Computed values

derived from HSE06, and from the study of self-trapping (r2SCAN+rVV10, with the carrier's self-interaction removed), with any spin-orbit correction gives CsRb(SH)(SeH) [P2/c] a theoretical separation of the self-trapped hole level from the CBM (any SOC correction included in the gap) of 2.66 eV.